Computed values

Calculations on Rh2 Te3 [Pbcn] with PBE yield a volume of the conventional unit cell of 454.6 Å³, a number of formula units Z of 4 and a volume per atom of 22.73 Å³. Calculations on Hg1 S1 Se1 Zn1 [R3m] with Stillinger-Weber (force field) yield a volume of the unit cell (hexagonal axes) of 288.2 Å³, a number of formula units Z of 3 and a volume per atom of 24.01 Å³. With WC, we obtain for KGaO2 (potassium metagallate) [I-42d] a volume of the conventional unit cell (Z = 4) of 240.6 Å³. Calculations on RhSeI [F-43m] with r2SCAN yield a conventional cell volume (48 atoms) of 1305 Å³. With HSE06, we obtain for Cd6 S2 Se3 Te1 [P31m] a volume of the unit cell (12 atoms) of 344.5 Å³. Calculations on Au2 Ge2 Sc1 Y1 [P3m1] with HSE06 yield a unit cell volume (6 atoms) of 118.2 Å³. With r2SCAN+rVV10, we obtain for Hf3 Te5 [R-3m] a volume of the unit cell (hexagonal axes, 24 atoms) of 703.4 Å³. Calculations on quadruple perovskite DyCu3Fe4O12 with r2SCAN+U yield a conventional cell volume (Z = 2) of 398.8 Å³. With SevenNet-0 (machine-learned potential), we obtain for Au4 Ca2 Ga4 La1 Sr1 [C2/m] a unit cell volume of 563.9 Å³ and a number of formula units Z of 2. With optB86b-vdW, we obtain for A15 Mo3Ga a volume of the conventional unit cell (Z = 2) of 120.6 Å³. With HISS+SOC, we obtain for As5 Ga3 In3 Sb1 [Pmm2] a unit-cell volume of 312.3 Å³ and a number of atoms in the cell of 12. With PET-OMat-S+D3(BJ) (machine-learned potential), we obtain for Cd4 S2 Se1 Te1 [P3m1] a unit cell volume of 226.2 Å³ and a number of atoms in the cell of 8. Calculations on Co3 Ga1 Mn3 Sn1 [P4mm] with SevenNet-l3i5 (machine-learned potential) yield a unit-cell volume of 99.92 Å³ and a number of atoms in the cell of 8. With HISS, we obtain for C1 Ge6 Si1 [R3m] a cell volume (hexagonal axes, 24 atoms) of 463.1 Å³. Calculations on Rb2WBr6 [C2/m] with r2SCAN+U+rVV10 yield a unit-cell volume of 573.7 Å³ and a number of formula units Z of 2. With PET-MAD-S 1.6 (machine-learned potential), we obtain for Ge3 N8 Sn1 Zn4 [P1] a conventional cell volume of 189.8 Å³ and a number of atoms in the cell of 16.